Computed values

According to r2SCAN, rhombohedral Ga4ZnPt2 in R-3m has a unit cell volume (hexagonal axes, 21 atoms) of 373.0 Å³.
At the r2SCAN level, tetragonal Rh3MnHf4 in P4/mmm shows a volume of the unit cell of 134.2 Å³, a number of atoms in the cell of 8 and a volume per atom of 16.78 Å³.